Task: estimate the PBEsol result for CsHo2Te3 in R3m.
Answer: ωp,mid/ωp,min 11.1